Calculated properties

1. Ru3Ca on amorphous Al2O3: r²SCAN with HSE06 band edges (remark: a learned potential made the glass; doubtful) p-type barrier height 4.973 eV
2. Ba on amorphous SiO2: r²SCAN with HSE06 band edges (remark: a learned potential made the glass; doubtful) p-type barrier height 6.42 eV